crystal & space group & system & theory & remark & result \\
\hline
beta'-Mo$_{9}$O$_{26}$ & - & - & r2SCAN+U & - & bulk modulus 99 GPa \\
KDyS$_{2}$(10-14)/RbTmS$_{2}$(10-14) junction & - & - & r2SCAN+rVV10 with HSE06 band edges & 4f levels left out & valence offset (film less substrate) -0.106 eV; conduction offset (film less substrate) -0.127 eV \\
LiAlW$_{2}$Si$_{3}$N$_{8}$ & Pm, No. 6 & temperature: 300 & r2SCAN & - & share of the heat-carrying phonons' scattering that is by four-phonon collisions at 300 K by the Boltzmann equation in r2SCAN 2.8 %; free path beyond which half of the heat is carried at 300 K by the Boltzmann equation in r2SCAN 217.8 nm \\
indium β-alumina (InAl$_{11}$O$_{17}$) & - & - & r2SCAN & - & energy of formation -3.2 eV/atom \\
BaCu4Al8 & I4/mmm & - & r2SCAN & - & absorption of a small sphere in water (400 to 700 nm) 8.7 μm²/μm³; absorption of a small sphere in water (700 to 1350 nm) 3.4 μm²/μm³ \\
TiTaAlC & P-6m2, No. 187 & - & r2SCAN & - & interband ε2 (3 eV) 16; interband ε2 (5 eV) 14 \\
SnMoSeTe$_{3}$ & P-6m2, No. 187 & - & MS-PBEl & - & density of states within about 0.4 eV of the Fermi level 0.310 states/eV per atom \\
Zr$_{2}$ON$_{2}$ & P1, No. 1 & N vacancy ($\mathrm{V_{N}}$), Wyckoff 1a (0.49, 0.8, 0.52), at the chemical potential limit that most favors the defect & r2SCAN with HSE06 band edges & further charges may be stable & formation energy with Fermi level in mid gap 0.54 eV \\